At the HSE06 level, Be$_{2}$Nb$_{2}$O$_{7}$ [C2/c] shows a cell volume V of 438.7 Å³, a number of formula units Z of 4 and a volume per atom of 9.970 Å³. According to BEEF-vdW, Sc$_{2}$PdGa$_{2}$ [P4/mbm] has a cell volume V (10 atoms) of 185.8 Å³. At the PBEsol level, TiPdGe [F-43m] shows a cell volume V (Z = 4) of 203.7 Å³ and a volume per atom of 16.98 Å³. At the PBEsol level, SiSn [Ama2] shows a cell volume V of 430.2 Å³ and a number of formula units Z of 8. At the r2SCAN level, Hg$_{3}$ZnS$_{4}$ [Amm2] shows a cell volume V of 389.7 Å³ and a number of formula units Z of 2. According to r2SCAN, LuTaO$_{4}$ [P$\bar{4}$m2] has a cell volume V of 66.01 Å³ and a number of formula units Z of 1. According to r2SCAN, Li$_{2}$AmN$_{2}$ [P$\bar{3}$m1] has a cell volume V of 57.55 Å³ and a number of formula units Z of 1. At the MACE-MPA-0 (machine-learned potential) level, Co$_{9}$Cu$_{2}$Pd [Immm] shows a cell volume V of 277.3 Å³, a number of atoms in the cell of 24 and a volume per atom of 11.55 Å³. According to LDA, CaCdAsCl [P$\bar{6}$m2] has a cell volume V (Z = 1) of 106.5 Å³. According to PET-OMat-S (machine-learned potential), wurtzite MgS [P63mc] has a cell volume V of 92.31 Å³ and a number of formula units Z of 2. According to PBEsol, PbSi$_{5}$ [Fmm2] has a cell volume V of 1153 Å³, a number of formula units Z of 8 and a volume per atom of 24.03 Å³. At the r2SCAN level, Re7CN2 [P-3m1] shows a cell volume V (Z = 2) of 235.4 Å³.